Computed values

Task: estimate the r²SCAN result for Pd4Au3In2 (C2/m).
Answer: density of states within about 0.4 eV of the Fermi level 0.315 states/eV per atom, shear modulus (Hill average) 34.77 GPa, Young's modulus (Hill average) 96.87 GPa, Poisson's ratio (Hill average) 0.393, longitudinal speed of sound in a polycrystal 3.799 km/s and transverse speed of sound in a polycrystal 1.595 km/s

Task: estimate the optPBE-vdW result for PdAgCu4Sn2 (Pm).
Answer: density of states within about 0.4 eV of the Fermi level 0.308 states/eV per atom